First-principles data

Calculations on O12 Sc6 Te1 in R-3 with DFT-r2SCAN yield a conventional cell volume (hexagonal axes) of 647.5 Å³, a number of atoms in the cell of 57 and a volume per atom of 11.36 Å³.

Calculations on O2 S1 Se1 Sn1 Sr2 in Cm with SevenNet-l3i5 (machine-learned potential) yield a conventional cell volume of 298.7 Å³ and a number of atoms in the cell of 14.

With PET-OMat-S (machine-learned potential), we obtain for Ag1 Au3 in Fmmm a conventional cell volume of 286.3 Å³ and a number of atoms in the cell of 16.

Calculations on Ga2 Ni2 Sc1 Sr1 in P-3m1 with SevenNet-l3i5 (machine-learned potential) yield a conventional cell volume (Z = 1) of 116.7 Å³ and a volume per atom of 19.44 Å³.